First-principles data

[r2SCAN+rVV10] K3Pb2NpTe6 in #12: unit-cell volume (Z = 2) = 879.6 Å³
[MACE-MPA-0 (machine-learned potential)] Mn3AuN in #115 (remark: doubtful): unit cell volume (5 atoms) = 62.72 Å³
[HSE03] Lu4CS2 in #65: unit cell volume = 291.2 Å³, number of formula units Z = 2
[rev-vdW-DF2] CrFI2 in #71: volume of the unit cell = 205.9 Å³, number of formula units Z = 2
[r²SCAN] Mg2Y3Au2AgIn in Amm2: unit cell volume (18 atoms) = 411.4 Å³
[r²SCAN] GaVSe3 in Pnma: cell volume V (Z = 4) = 485.2 Å³
[GGA-PBEsol] Ir4Bi3AsS4 in #146: volume of the unit cell (hexagonal axes, Z = 3) = 665.8 Å³, volume per atom = 18.49 Å³
[r²SCAN] SmPdIn in #189: cell volume V = 203.4 Å³, number of formula units Z = 3, volume per atom = 22.60 Å³
[HSE] Zn3InAlSe6 in #146: unit-cell volume (hexagonal axes) = 827.6 Å³, number of formula units Z = 3
[r²SCAN] CuAgB2S2Se2 in #5: unit cell volume = 264.6 Å³, number of formula units Z = 2
[PET-MAD-S 1.6 (machine-learned potential)] Sc2GaN3 in #71: conventional cell volume = 129.1 Å³, number of formula units Z = 2
[r²SCAN] MoB2O6 in #62: volume of the unit cell = 449.6 Å³, number of formula units Z = 4